First-principles data

Y4GeTe4 (C2/m, no. 12) by r2SCANh => unit-cell volume 570.6 Å³, number of atoms in the cell 18
Sc6Nb2C7 (C2, no. 5) by r²SCAN => unit-cell volume 387.3 Å³, number of formula units Z 2, volume per atom 12.91 Å³
CsAsTe2 (P4/mbm, no. 127) by GGA-PBEsol => unit-cell volume 294.0 Å³, number of formula units Z 2
TlNpCl5 (C2/c, no. 15) by r2SCAN+rVV10 => unit-cell volume (28 atoms) 831.0 Å³
KLaTe2 (R3m, no. 160) by r²SCAN => unit-cell volume (hexagonal axes) 477.6 Å³, number of atoms in the cell 12, volume per atom 39.80 Å³
Fe2OsO6 (P-31m) by r²SCAN => unit-cell volume 90.72 Å³, number of atoms in the cell 9, volume per atom 10.08 Å³
Li2WO4 (R-3) by r²SCAN => unit-cell volume (hexagonal axes, 126 atoms) 1706 Å³, volume per atom 13.54 Å³
Mn(VO)2(PO4)2 (P2_1/c, no. 14) by r2SCAN+U => unit-cell volume 350.4 Å³, number of formula units Z 2
Y2AgSi2 (P4/mbm, no. 127) by r²SCAN => unit-cell volume (10 atoms) 208.6 Å³, volume per atom 20.86 Å³
Cu2InAuSn2 (P-4m2, no. 115) by SevenNet-l3i5 (machine-learned potential) => unit-cell volume 126.5 Å³, number of formula units Z 1
GeTiO4 (Cmmm, no. 65) by SevenNet-l3i5+D3(BJ) (machine-learned potential) => unit-cell volume 120.6 Å³, number of formula units Z 2
InGa3TeSe2S (Cm) by rVV10 => unit-cell volume 445.9 Å³, number of formula units Z 2
Ag2As2O7 (C2/c, no. 15) by r²SCAN => unit-cell volume 636.2 Å³, number of atoms in the cell 44, volume per atom 14.46 Å³
Cs2TlVF6 (Fm-3m, no. 225) by PET-OMat-S (machine-learned potential) => unit-cell volume 834.5 Å³, number of atoms in the cell 40
AgTeO3 (P2_1/c, no. 14) by r²SCAN => unit-cell volume (Z = 8) 603.6 Å³, volume per atom 15.09 Å³
Mg4SnB2 (P-3m1, no. 164) by r²SCAN => unit-cell volume 1312 Å³, number of formula units Z 11, volume per atom 17.04 Å³